First-principles data

Q: What does a calculation of effective masses (r²SCAN on HSE06's structure, without spin-orbit coupling) give for TlTa3O8F2 (Cmmm)?
A: The VB1–VB2 splitting at the VBM is 0.02 eV.